1. Co$_6$Nb$_5$Ta$_2$ (R$\bar{3}$m), cadmium dissolved at low concentration: DFT (r2SCAN) enthalpy of solution of Cd substituting for Nb 0.75 eV, Nb-site substitutional solution enthalpy of Cd at solute saturation 0.75 eV, ΔV per Cd-for-Nb substitution 1.0 Å3